First-principles data

| Formula | Space group | Theory | Remark | Result |
|---|---|---|---|---|
| AuCu4 | I4/mmm | EAM (force field) | doubtful: it relaxed to a cell whose proportions differ from the given one's by over 8% | volume of the conventional unit cell (Z = 2) 126.1 Å³ |
| Ga2Pt | P4/mmm | PBE | - | volume of the conventional unit cell (Z = 1) 55.98 Å³ |
| silver tetrachloroaurate (AgAuCl4) | C2/c | rVV10 | - | unit cell volume 587.3 Å³; number of formula units Z 4 |
| ScNbO4 | C2/m | r2SCAN | - | conventional cell volume 330.3 Å³; number of atoms in the cell 24 |
| LiCu2NbS4 | P3_1 | r2SCAN | - | volume of the unit cell (24 atoms) 533.0 Å³; volume per atom 22.21 Å³ |
| alpha-tin selenide | - | LDA | - | unit cell volume 207.5 Å³; number of atoms in the cell 8 |
| spinel hafnium(IV) nitride | - | r2SCANh | - | unit-cell volume (56 atoms) 737.5 Å³ |
| Sc4CS2 | Cmmm | SevenNet-l3i5 (machine-learned potential) | - | cell volume V (14 atoms) 259.8 Å³; volume per atom 18.55 Å³ |
| BaMgCu2Al2 | P-3m1 | HSE06 | - | conventional cell volume 132.5 Å³; number of atoms in the cell 6 |
| TiP-type zirconium monoarsenide | P6_3/mmc | SCAN+rVV10 | - | cell volume V 161.7 Å³; number of formula units Z 4; volume per atom 20.22 Å³ |
| TaNb2Al | Cmmm | r2SCAN | - | cell volume (8 atoms) 139.8 Å³ |
| Ca3Co3Fe2O12 | I4_1/acd | r2SCAN+U | - | unit cell volume (160 atoms) 1819 Å³ |